Calculated properties

Compound	Symmetry	System	Theory	Remark	Result
Ag5PO4F2	Amm2	+1.5% uniaxial strain along [100]	hybrid DFT (HSE06)	-	volume per atom 14.6 Å^3/atom
rhombohedral ZrNb2Fe4Si	R3m, No. 160	double counting: fixed, bands: pbesol, kelvin: 600	PBEsol+DMFT at 600 K with a fixed double counting	-	proportion of states on the magnetic ions at the poorer edge of the DMFT band gap, defined as 0 if the gap is absent or set by a broad band 0.00 %
monoclinic PbGe2Br6	C2/m, No. 12	-	rVV10	-	bulk modulus B 20 GPa
monoclinic Be2Sn2AsP3	C2, No. 5	-	DFT (r2SCAN)	signs depend on the cell's orientation	EO coefficient r61 0.90 pm/V; EO coefficient r43 -0.85 pm/V; EO coefficient r41 -0.81 pm/V; EO coefficient r32 -0.72 pm/V; EO coefficient r12 0.69 pm/V; EO coefficient r52 -0.45 pm/V
triclinic Ti2O(PO4)2	P-1, No. 2	-	DFT (r2SCAN)	-	Pugh ratio (K/G) 1.41; longitudinal elastic wave velocity (vl) 4.61 km/s; transverse speed of sound 2.78 km/s; average sound velocity 3.08 km/s; TD 369 K; κL,min 0.92 W/(m K)
orthorhombic Cs2HgCl4	Pnma, No. 62	-	LDA, Reuss's bound, as under hydrostatic pressure	-	bulk modulus B 13 GPa
monoclinic K2NiSnO4	C2, No. 5	-	r2SCAN+U	-	volume per atom 16.1 Å^3/atom
triclinic C13H10CdFNO5	P-1, No. 2	-	r2SCAN+rVV10	-	2p-projected electron count per C site in the occupied bands 2.6; centroid of the occupied C 2p PDOS (E_VBM = 0) -4.67 eV; 2p-projected electron count per O site in the occupied bands 4.8; centroid of the occupied O 2p PDOS (E_VBM = 0) -3.00 eV; 2p-projected electron count per F site in the occupied bands 5.3; centroid of the occupied F 2p PDOS (E_VBM = 0) -5.32 eV